Computed values

r2SCAN+rVV10 gives tetragonal ZnScY (space group P4/nmm, tetragonal) a computed Eg of 0.00 eV.

r2SCAN+U predicts that Sr2CoTeO6 (space group P21/c) has a vibrational free energy at 50 K of 59 meV per atom, a vibrational free energy at 100 K of 57 meV per atom, a vibrational free energy at 200 K of 46 meV per atom, a vibrational free energy at 298 K of 27 meV per atom, a vibrational free energy at 600 K of -69 meV per atom and a vibrational free energy at 1000 K of -253 meV per atom.